With PBEsol, we obtain for the indium gallium antimonide InGa₆Sb₇ (space group R3m, No. 160) a unit cell volume (hexagonal axes) of 1237 Å³ and a number of formula units Z of 3. With r²SCAN, we obtain for the Hf-Os compound HfOs₃ (space group Pm3̄m, No. 221) a unit cell volume of 61.72 Å³, a number of atoms in the cell of 4 and a volume per atom of 15.43 Å³.